DFT results

PBEsol+DMFT run on TaW3Nb2 [Cmm2] finished: electronic heat capacity coefficient γ = 10.182 mJ/(mol K²)
r2SCAN run on NbAu4 [I4/mmm] finished: energy above hull = 3 meV/atom, cohesive energy = 4.12 eV/atom, states at Fermi level = 0.47 per eV per atom, unenhanced Sommerfeld coefficient = 5.55 mJ/(mol K²), density = 16.7 g/cm³, formation energy with spin-orbit coupling = -0.112 eV/atom
r2SCAN run on Na2YMnSe4 [P2/m] finished: energy above hull = 47 meV/atom, cohesive energy = 3.91 eV/atom, states at Fermi level = 0.22 per eV per atom, unenhanced Sommerfeld coefficient = 4.24 mJ/(mol K²), density = 4.44 g/cm³
r2SCAN run on Nb4ZnGe [P4/mcc] finished: energy above hull = 74 meV/atom, cohesive energy = 5.42 eV/atom, states at Fermi level = 0.58 per eV per atom, unenhanced Sommerfeld coefficient = 8.22 mJ/(mol K²), density = 8.36 g/cm³
r2SCAN run on Sc2Ni3Al [P6_3/mmc] finished: energy above hull = 0.0 meV/atom, cohesive energy = 4.86 eV/atom, states at Fermi level = 0.65 per eV per atom, unenhanced Sommerfeld coefficient = 9.12 mJ/(mol K²), density = 5.69 g/cm³
r2SCAN run on HfGeTe [P4/nmm] finished: energy above hull = 32 meV/atom, cohesive energy = 4.90 eV/atom, states at Fermi level = 0.13 per eV per atom, unenhanced Sommerfeld coefficient = 0.90 mJ/(mol K²), density = 9.77 g/cm³, formation energy with spin-orbit coupling = -0.720 eV/atom [experiment: density 9.88 g/cm³ (tetragonal, X-ray density)]
PBEsol+DMFT run on TiSe [P6_3/mmc], -0.5% axial strain in the [0001] direction finished: electronic heat capacity coefficient γ = 3.994 mJ/(mol K²)
r2SCAN run on Sr3Cu2Al9 [Immm] finished: energy above hull = 95 meV/atom, cohesive energy = 3.47 eV/atom, states at Fermi level = 0.36 per eV per atom, unenhanced Sommerfeld coefficient = 12.0 mJ/(mol K²), density = 3.61 g/cm³
r2SCAN run on MoCo2Zn2 [Cmmm] finished: energy above hull = 127 meV/atom, cohesive energy = 3.52 eV/atom, states at Fermi level = 0.49 per eV per atom, unenhanced Sommerfeld coefficient = 5.80 mJ/(mol K²), density = 8.57 g/cm³
r2SCAN run on Mg2Ag8Ga [C2/m] finished: energy above hull = 20 meV/atom, cohesive energy = 2.73 eV/atom, states at Fermi level = 0.27 per eV per atom, unenhanced Sommerfeld coefficient = 6.9 mJ/(mol K²), density = 8.55 g/cm³
r2SCAN run on Sc3Mg4Au4 [Immm] finished: energy above hull = 53 meV/atom, cohesive energy = 3.58 eV/atom, states at Fermi level = 0.51 per eV per atom, unenhanced Sommerfeld coefficient = 13.3 mJ/(mol K²), density = 7.60 g/cm³, formation energy with spin-orbit coupling = -0.642 eV/atom
r2SCAN+rVV10 run on amorphous silicon boron oxynitride (Si0.7B0.3O1.105N0.497) (remark: a learned potential made the glass) finished: vibrational entropy at 300 K = 1.47 k_B per atom, zero-point energy = 114 meV/atom
r2SCAN run on Mg2Au2Ga [P4/mbm] finished: energy above hull = 80 meV/atom, cohesive energy = 3.05 eV/atom, states at Fermi level = 0.28 per eV per atom, unenhanced Sommerfeld coefficient = 3.30 mJ/(mol K²), density = 9.19 g/cm³, formation energy with spin-orbit coupling = -0.444 eV/atom
r2SCAN run on Sm2BiO2 [I4/mmm] (remark: 4f levels left out) finished: states at Fermi level = 0.13 per eV per atom, unenhanced Sommerfeld coefficient = 1.55 mJ/(mol K²), density = 8.37 g/cm³, states at Fermi level with spin-orbit coupling = 0.11 per eV per atom
r2SCAN run on SrSbF7 [P-1] finished: isochoric heat capacity (50 K) = 48.6 J/(mol K), isochoric heat capacity (100 K) = 102.6 J/(mol K), isochoric heat capacity (200 K) = 159.3 J/(mol K), isochoric heat capacity (298 K) = 186.3 J/(mol K), isochoric heat capacity (600 K) = 212.4 J/(mol K), isochoric heat capacity (1000 K) = 219.6 J/(mol K)
r2SCAN run on CsNa2Be6(BO3)5 [C2] finished: vibrational entropy (50 K) = 41 J/(mol K), vibrational entropy (100 K) = 113 J/(mol K), vibrational entropy (200 K) = 264 J/(mol K), vibrational entropy (298 K) = 403 J/(mol K), vibrational entropy (600 K) = 757 J/(mol K), vibrational entropy (1000 K) = 1079 J/(mol K)
r2SCAN+rVV10 run on ZrCl3 [P6_3/mcm] finished: energy above hull = 9 meV/atom, cohesive energy = 4.59 eV/atom, states at Fermi level = 0.15 per eV per atom, unenhanced Sommerfeld coefficient = 1.40 mJ/(mol K²), density = 3.13 g/cm³ [experiment: ZrCl3 (phase not stated): density 3.05 g/cm³]
r2SCAN run on CeRhIn5 [P4/mmm] finished: energy above hull = 0.0 meV/atom, cohesive energy = 3.63 eV/atom, states at Fermi level = 0.49 per eV per atom, unenhanced Sommerfeld coefficient = 8.05 mJ/(mol K²), density = 8.21 g/cm³ [experiment: Sommerfeld coefficient 399.7 mJ/(mol K²)]
r2SCAN run on TiMo5Si2 [P-4m2] finished: energy above hull = 0.0 meV/atom, cohesive energy = 5.71 eV/atom, states at Fermi level = 0.43 per eV per atom, unenhanced Sommerfeld coefficient = 8.16 mJ/(mol K²), density = 8.32 g/cm³
PBEsol+DMFT run on ThCr2Si2-type SrCo2Si2 [I4/mmm] finished: electronic heat capacity coefficient γ = 5.505 mJ/(mol K²)
r2SCAN+rVV10 run on Ba6Pd2Cu [C2/m] finished: energy above hull = 40 meV/atom, cohesive energy = 3.18 eV/atom, states at Fermi level = 0.75 per eV per atom, unenhanced Sommerfeld coefficient = 15.93 mJ/(mol K²), density = 4.54 g/cm³
r2SCAN run on CaLaMg4Pt2 [Amm2] finished: energy above hull = 7 meV/atom, cohesive energy = 3.74 eV/atom, states at Fermi level = 0.59 per eV per atom, unenhanced Sommerfeld coefficient = 11.04 mJ/(mol K²), density = 5.99 g/cm³, formation energy with spin-orbit coupling = -0.694 eV/atom
r2SCAN run on GaCrV3Se8 [R3m] finished: isochoric heat capacity (50 K) = 84 J/(mol K), isochoric heat capacity (100 K) = 199 J/(mol K), isochoric heat capacity (200 K) = 281 J/(mol K), isochoric heat capacity (298 K) = 303 J/(mol K), isochoric heat capacity (600 K) = 318 J/(mol K), isochoric heat capacity (1000 K) = 322 J/(mol K)
r2SCAN, harmonic, at constant volume run on Hf3GeC2 [P6_3/mmc] finished: harmonic heat capacity at 298 K by r2SCAN = 122.4 J/(mol K)